We ran r2SCANh on Ca2Sn2OsO4(SO4)5 [P1] and found that its conventional cell volume is 513.4 Å³ and its number of formula units Z is 1.
When BiSb3Si6S18 [P3] is calculated with HSE06, the unit cell volume is 765.1 Å³ and the number of atoms in the cell is 28.
When Hf2TeSe [Imma] is calculated with HSE06+D3(BJ) (remark: doubtful: it relaxed to a cell whose proportions differ from the given one's by over 8%), the volume of the conventional unit cell is 331.0 Å³ and the number of formula units Z is 4.
We ran r2SCAN on LaPtAuSi2 [P4/nmm] and found that its cell volume is 189.1 Å³, its number of atoms in the cell is 10 and its volume per atom is 18.91 Å³.
When In3Al2P2As3 [Imm2] is calculated with r2SCAN, the unit cell volume is 500.9 Å³ and the number of atoms in the cell is 20.
We ran HSE06 on CsAuC2 [P4/mmm] and found that its unit-cell volume (4 atoms) is 122.1 Å³.
We ran PET-MAD-S 1.6 (machine-learned potential) on MgZnO2 [P-4m2] and found that its cell volume V is 47.27 Å³, its number of atoms in the cell is 4 and its volume per atom is 11.82 Å³.
When MgS2 [Pnnm] is calculated with HSEsol, the conventional cell volume (Z = 2) is 113.7 Å³ and the volume per atom is 18.95 Å³.
When antifluorite sodium monoxide is calculated with PET-OMAD-S (machine-learned potential), the unit cell volume (12 atoms) is 170.1 Å³.
We ran r2SCAN on TlGa(SO4)2 [P-3] and found that its conventional cell volume is 165.6 Å³, its number of formula units Z is 1 and its volume per atom is 13.80 Å³.
When tungsten(VI) chloride (WCl6) [P-31m] is calculated with PET-OMat-S+D3(BJ) (machine-learned potential), the unit cell volume is 181.4 Å³, the number of atoms in the cell is 7 and the volume per atom is 25.92 Å³.
We ran PBE on blue gold (AuIn2) and found that its volume of the unit cell (12 atoms) is 299.3 Å³.